First-principles data

According to r2SCAN, SrPd7Sb2P2 (C2/m) has an interband ε2 (0.5 eV) of 55, an interband ε2 (0.75 eV) of 46, an interband ε2 (1 eV) of 28, an interband ε2 (1.25 eV) of 20, an interband ε2 (1.5 eV) of 18 and an interband ε2 (2 eV) of 13.

According to r²SCAN with HSE06 band edges, Al in an interstitial position in anatase (TiO2) (remark: further charges may be stable) has a transition level above valence band (+3/+2) of 3.60 eV, a transition level below conduction band (+3/+2) of 0.04 eV, a transition level below conduction band (+2/+1) of 0.02 eV and a transition level below conduction band (+1/0) of 0.00 eV.

At the r2SCAN level, Sr3Ca7Zn4 intermetallic (C2/m) shows a formation energy of -0.09 eV per atom.

According to r2SCAN, SrAuGe3 (strontium gold germanide) (I4mm) has a plasma frequency of 5.03 eV, a rms Fermi velocity of 9.10 ×10⁵ m/s, a resistivity times mean free path of 19.6 ×10⁻¹⁶ Ω m², a lowest plasma frequency of 2.45 eV, a highest plasma frequency of 5.91 eV and a resistivity times mean free path along best axis of 14.7 ×10⁻¹⁶ Ω m².

At the r2SCAN level, LaCuMg2S4 (lanthanum copper magnesium sulfide) (Cmcm) shows a distance to the next valence band of 0.01 eV.

At the r2SCAN level, Cs3CuF6 (cesium copper fluoride) (C2/m) shows a formation energy of -2.55 eV per atom.

At the r²SCAN + spin-orbit coupling level, free carriers (electrons) in chromatite (CaCrO4) shows a Seebeck coefficient at 300 K (doping 1e+18 per cm³) of -538 μV/K, a Seebeck coefficient at 300 K (doping 1e+19 per cm³) of -341 μV/K, a Seebeck coefficient at 300 K (doping 1e+20 per cm³) of -158 μV/K and a Seebeck coefficient at 300 K (doping 1e+21 per cm³) of -45 μV/K.

At the LDA level, rock-salt PbSe (Fm-3m) (+3.6% shear strain between [001] and [110]) (remark: without LO-TO splitting) shows a highest zone-center phonon frequency of 50 cm⁻¹. In the lab, unstrained PbSe (rock-salt, Fm-3m) shows a zone-centre TO phonon of 5.5 meV.